Calculated properties

BiAl(BO3)2(001) slab [C2], top layer a half layer of Bi, then O, from the bulk band edges | HSE06 hybrid DFT | E_vac − E_VBM 6.27 eV
barium cuprate(010) slab [Cmcm], top layer Ba, then 2 O, from the bulk band edges | HSE06 hybrid DFT | E_vac − E_VBM 3.78 eV
Zn3SSeTe(100) slab [Imm2], 8.1 Å thick film | DFT (PBEsol) | E_vac − E_VBM 5.28 eV
w-boron nitride(11-20) slab [P63mc], top layer BN, then BN, from the bulk band edges | r2SCAN meta-GGA | E_vac − E_VBM 6.70 eV
La2ZnO4 [C2/m], (111) surface, ending in Zn over O, from the bulk band edges | r2SCAN meta-GGA | E_vac − E_VBM 5.23 eV
BiGa2S4 [P4/nnc], (110) surface, ending in half a plane of Bi over S, from the bulk band edges | r2SCAN meta-GGA | E_vac − E_VBM 5.67 eV
Y3IrO6(10-11) slab [R-3], top layer a half layer of Ir, then O and O, from the bulk band edges | HSE06 hybrid DFT | E_vac − E_VBM 5.53 eV
perovskite BiRhO3(011) slab, top layer a half layer of Rh, then O and Bi, from the bulk band edges | HSE06 hybrid DFT | E_vac − E_VBM 4.90 eV
PbIn2S4(001) slab [Pnma], top layer S, then PbS, from the bulk band edges | HSE06 hybrid DFT | E_vac − E_VBM 6.37 eV
CsSrSiO3(OH) [P21], (10-1) slab | r2SCAN meta-GGA | E_vac − E_VBM 3.85 eV
La5Ir2O12 [C2/m], (11-2) surface, ending in O over IrO4, from the bulk band edges | r2SCAN meta-GGA | E_vac − E_VBM 4.24 eV
Ba2SeO5(100) slab [I4mm], top layer 2 O, then Ba2SeO, from the bulk band edges | HSE06 hybrid DFT | E_vac − E_VBM 6.82 eV